First-principles data

KAgPbF6 (P312); DFT-PBEsol (remark: doubtful); static dielectric constant 6.3
YZrRu2 (P4/mmm); DFT-r2SCAN; interband ε2 (3 eV) 16; interband ε2 (5 eV) 11
nickel phosphorus triselenide (C2/m), biaxial ε∥ = +1.2%, (001) plane; optB86b-vdW (remark: not the ground state); net magnetic moment 0.30 μB/atom
scandium fluoride (R-3c), positive charge carriers (holes); HSE06 + SOC (remark: The holes are so heavy that they may hop rather than move in bands, which the calculation assumes); Seebeck coefficient at 600 K (doping 1e+18 per cm³) 885 μV/K; Seebeck coefficient at 600 K (doping 1e+19 per cm³) 687 μV/K; Seebeck coefficient at 600 K (doping 1e+20 per cm³) 488 μV/K; Seebeck coefficient at 600 K (doping 1e+21 per cm³) 289 μV/K
YRuSn2 (Cmcm); DFT-r2SCAN; lattice constant a 4.338 Å; lattice constant b 10.72 Å; lattice constant c 7.455 Å; density 8.187 g/cm³; mean distance to the nearest neighbour 2.796 Å; shortest distance between two atoms 2.723 Å
LiCu3MnSe4 (P-43m); DFT-r2SCAN; plasma frequency 2.02 eV; rms Fermi velocity 2.73 ×10⁵ m/s; resistivity times mean free path 36.3 ×10⁻¹⁶ Ω m²; spin polarisation of current 100 %
NiGe64 (R-3m); DFT-r2SCAN; volume 22.6 Å³/atom
C10H10Cl4N6Zn (Cmc2_1); r2SCAN+rVV10; field gradient Vzz (Zn) 3.15 ×10²¹ V/m²; field gradient's asymmetry (Zn) 0.48; quadrupole coupling size (Zn) 9.29 MHz; highest NQR line (Zn) 2.67 MHz
In2Al2P3As (P-4m2); PET-OMAD-S (machine-learned potential); lowest optical phonon at the zone centre (negative if imaginary) 49.66 cm⁻¹
Sr2FeO3 (Immm); DFT-r2SCAN; elongation of the equilibrium shape 1.02; flatness of the equilibrium shape 1.107; share of the equilibrium shape on its main form of face 36 %; mean surface energy of the equilibrium shape 0.82 J/m²; formation energy of a 5 nm particle -2.390 eV per atom; sphericity of the equilibrium shape 0.87
MgHf3Ru4 (P4/mmm); DFT-r2SCAN; electrons per atom (filled shells, Hf 5d) 2.9; band centre from the Fermi level (filled shells, Hf 5d) -2.53 eV; electrons per atom (filled shells, Ru 4d) 7.5; band centre from the Fermi level (filled shells, Ru 4d) -2.05 eV
BaNd2PtO5 (P4/mbm), calculated at 600 K; DFT-r2SCAN; frequency below which heat is carried (50%) 61 cm-1; frequency below which heat is carried (90%) 379 cm-1
Sr6CaHf(BO3)6 (R-3), Al on Hf's site; r2SCAN with HSE06 band edges (remark: further charges may be stable); zero phonon line (electron capture at charge 0) 4.92 eV; relaxation energy (electron capture at charge 0) 1.41 eV; mean phonon energy (electron capture at charge 0) 79 meV; lower bound on the Huang Rhys factor (electron capture at charge 0) 17.8; classical barrier to nonradiative capture (electron capture at charge 0) 2.18 eV; emission peak if radiative (electron capture at charge 0) 3.51 eV
Li4PtIrO6 (C2); DFT-HSE06; calculated least direct gap 1.78 eV
ordered Ca2SnTe0.5Se2.5 (C2/m); DFT-r2SCAN; lowest optical phonon at the zone centre (negative if imaginary) 40.77 cm⁻¹
MgIrZn (Imma); DFT-r2SCAN; volume 15.7 Å³/atom